crystal	space group	case	functional	result
Ca₅LaMg₆	Immm, No. 71	-	r²SCAN	elastic constant C11 62.1 GPa; elastic constant C12 21.4 GPa; elastic constant C13 0.5 GPa; elastic constant C22 38.6 GPa; elastic constant C23 22.4 GPa; elastic constant C33 58.0 GPa
MgSi(BO3)2	R-3	-	r²SCAN	number of electrons in occupied 3p states per Si atom 1.0; VBM-referenced center of mass of the occupied Si 3p partial DOS -5.84 eV; number of electrons in occupied 2p states per B atom 1.0; VBM-referenced center of mass of the occupied B 2p partial DOS -4.90 eV; number of electrons in occupied 2p states per O atom 5.1; VBM-referenced center of mass of the occupied O 2p partial DOS -3.08 eV
Mg₃NiAg₂	P4/mmm, No. 123	-	r²SCAN	atomic volume 16.6 A^3/atom
B19 TiAu	Pmma	at 5 GPa	r²SCAN	calculated E_gap 0.00 eV